First-principles data

DFT (r2SCAN) gives FePtAl in Cmcm, no. 63 a logarithmic volume derivative of the magnetic moment of 0.48 and a bulk modulus under hydrostatic loading of 185 GPa. DFT (r2SCAN) predicts that a (10-11) slab of boron carbide (B$_{13}$C$_{2}$) (terminated by half a layer of B, with C beneath) has an electron work function of 5.01 eV. r2SCAN+U gives Ni2WO5 in P-1 a crystal density of 7.27 g/cm^3 and an E$_{hull}$ (compound itself excluded from the hull) of 124 meV atom⁻¹. r2SCAN with HSE06 band edges predicts that an aluminum dopant on a silicon site (AlSi) in LaSiBO$_{5}$ stillwellite in P3$_{1}$, no. 144 (in the growth that favours it most) (remark: further charges may be stable) has a formation energy at the VBM for charge state +1 of 2.08 eV, a formation energy at the VBM for charge state 0 of 1.85 eV and a formation energy at the VBM for charge state -1 of 3.07 eV. DFT (r2SCAN) gives ScRhCu$_{2}$ in I4/mmm, no. 139 a λ$_{dip}$ (reflectance) of 660 nm and a reflectivity at the bottom of the spectral dip of 47 %. BEEF-vdW gives MAX-phase Ti$_{2}$AlN a V/N of 13.2 Å³ per atom. r2SCAN+U+rVV10 predicts that V$_{3}$As$_{2}$O$_{9}$ in P4bm, no. 100 (at 300 K) has a κ-weighted median phonon group velocity for transport along the most conductive direction of 3.2 km/s and a κ-weighted median phonon lifetime for transport along the most conductive direction of 17 ps. hybrid DFT (HSE06) gives the oxygen-fluorine pair (O$_\text{i}$–F$_\text{O}$) in alpha-Al$_{2}$O$_{3}$ (remark: the host may rearrange around F_O–O_i(+2)) a total magnetic moment in charge state +2 of 1 μ_B. DFT (r2SCAN) gives CaY$_{5}$In$_{6}$ in Immm, no. 71 an interband ε$_{2}$ at 0.5 eV of 15, an interband ε$_{2}$ at 0.75 eV of 19, an interband ε$_{2}$ at 1 eV of 37, an interband ε$_{2}$ at 1.25 eV of 37, an interband ε$_{2}$ at 1.5 eV of 30 and an interband ε$_{2}$ at 2 eV of 26. DFT (r2SCAN) gives CuZn2MnS4 in I-42m a calculated total gap width in the non-metallic spin channel of 2.39 eV. r2SCAN+rVV10 gives BiOF(001) (P4/nmm)/TiCoSb(100) (F-43m) a W$_{sep}$ of 1.02 J/m^2, a shortest nearest-neighbour distance across the interface of 2.05 angstrom and an interface dipole potential of -0.10 eV. DFT (r2SCAN) gives BaO$_{2}$ in C2/c, no. 15 an electron polaron coupling constant α of 3.56, an E$_{b}$ (electron polaron) of 153 meV, an electron polaron effective mass of 1.8 m_0, a dimensionless Fröhlich hole–phonon coupling constant of 7.62 and a mean longitudinal optical phonon energy of 41 meV. DFT (r2SCAN) gives AcBeH$_{5}$ in R-3c, no. 167 a heat of formation of -0.48 eV/atom. r2SCAN with HSE06 band edges gives a nitrogen dopant on a tellurium site (NTe) in Cu$_{2}$CdGeTeS$_{3}$ in Cm, no. 8 (in the growth that favours it most) a defect formation enthalpy with the Fermi energy at midgap of 2.66 eV. r2SCAN+rVV10 predicts that VNi$_{3}$(001) (I4/mmm)/WO$_{3}$(001) (P4/nmm) (remark: this method failed a lab check: work of separation) has a W$_{sep}$ of 1.85 J/m^2. DFT (r2SCAN) predicts that a (001) slab of Ba$_{3}$Ag$_{3}$Cd$_{2}$ in Cmcm, no. 63 has a surface energy γ of 0.45 J/m^2. r2SCAN+U gives laihunite (Fe$_{3}$Si$_{2}$O$_{8}$) a conduction-band effective mass at 13° from the a axis of 10 m_0 and an effective electron mass at 13° to the ab-plane normal of 32 m_0. DFT (r2SCAN) predicts that Sc$_{13}$Mg$_{2}$ in P-1, no. 2 has a net magnetization of 0.22 T and a spin polarization at the Fermi level of -2 %. DFT (PBEsol) gives CaAuGa$_{6}$ in P4/mmm, no. 123 (at 20 GPa) an electronic density of states near the Fermi level (within about 0.2 eV) of 0.133 states/eV per atom. r2SCAN+rVV10 with HSE06 band edges predicts that KBrO$_{3}$(11-20) (R3m) deposited on FeSi$_{2}$(010) (Cmce) has a band offset VBM(KBrO$_{3}$) − VBM(FeSi$_{2}$) of -1.81 eV and a band offset CBM(KBrO$_{3}$) − CBM(FeSi$_{2}$) of 1.36 eV. r2SCAN + SOC gives holes in Ca3P2 in C2/m a maximum power factor per unit relaxation time (PF/τ) at room temperature of 9.3 ×10¹⁰ W/(m K² s). r2SCAN+rVV10 predicts that GeSn$_{2}$S$_{2}$Se$_{4}$ in P3m1, no. 156 (on the lattice of NbSn2S2Se4) has a nearest-neighbor distance averaged over all atoms of 2.608 angstrom and an avg. NN distance at the Ge site (6 neighbors) of 2.579 angstrom. hybrid DFT (HSE06) predicts that an ytterbium dopant on a lanthanum site (YbLa) in glassy LaSiO (atomic ratio La:Si:O = 18.2:18.2:63.6) (mean over sites) (remark: this method missed its lab check; a learned potential made the glass) has a vertical (Franck–Condon) 0 → -1 transition level above the VBM of 5.60 eV, a vertical CTL (0 → -1) depth from the CBM of 0.23 eV, a vertical (Franck–Condon) -1 → 0 transition level above the VBM of 2.71 eV and a vertical CTL (-1 → 0) depth from the CBM of 3.13 eV. DFT (r2SCAN) predicts that Ba$_{2}$HfTaO$_{6}$ in Fm-3m, no. 225 has an elastic tensor component C$_{11}$ of 355 GPa, an elastic tensor component C$_{12}$ of 96.2 GPa and an elastic tensor component C$_{44}$ of 82.6 GPa. r2SCAN+rVV10 gives C$_{4}$H$_{8}$N$_{2}$O in P2$_{1}$/c, no. 14 a mean Bader effective charge Q$_{B}$ of C of 0.76 e, a mean Bader effective charge Q$_{B}$ of H of 0.10 e, a mean Bader effective charge Q$_{B}$ of O of -1.30 e and a mean Bader effective charge Q$_{B}$ of N of -1.28 e. DFT (PBEsol) gives Mg$_{4}$GeS$_{5}$ in I4, no. 79 a heat of formation of -1.24 eV/atom. PBEsol+SOC predicts that CuFeBi in P4/nmm (+0.8% uniaxial strain along [001]) has a magnetization M of 0.81 μ_B/atom. r2SCAN+rVV10 gives KSr$_{2}$AcSe$_{4}$ in P2/m, no. 10 an EFG tensor eigenvalue V$_{zz}$ for K of -0.27 ×10²¹ V/m², an electric field gradient asymmetry η at the potassium nucleus of 0.20, an absolute value of eQV_zz/h at the potassium nucleus of 0.393 MHz, a highest K NQR frequency of 0.198 MHz, an EFG tensor eigenvalue V$_{zz}$ for Ac of -12.0 ×10²¹ V/m² and an electric field gradient asymmetry η at the actinium nucleus of 0.17. r2SCAN shifted to the HSE06 gap gives LaAsP in P2$_{1}$/c, no. 14 a calculated E$_{onset}$ − E$_{g}$ of 0.94 eV, an energy at which direct absorption first reaches 10 per micrometre of 1.49 eV, a coefficient of direct absorption for 589 nm light of 24 per μm and an ideal solar cell efficiency for a 0.5 μm thick absorber with direct absorption only of 3.0 %. vdW-DF-cx gives monoclinic Sm$_{2}$O$_{3}$ a heat of formation of -3.54 eV/atom. Experiment gives it a formation enthalpy of -437.9 kcal/mol, or -3.798 eV/atom (monoclinic, 298 K). hybrid DFT (HSE06) predicts that TiWCoCu in Pmmm (+1% uniaxial strain along [001]) has a min. optical phonon freq. at Γ (imag. as negative) of 122.2 cm⁻¹. r2SCAN+U gives LiMnVO$_{4}$ in Cmcm, no. 63 (at 300 K) a cubic anharmonic force as a percentage of the harmonic force at classical thermal displacements of 16, a Γ$_{4ph}$ as a percentage of Γ$_{total}$ for heat-carrying phonons of 6 and a percentage contribution of tunneling to thermal conductivity of 7.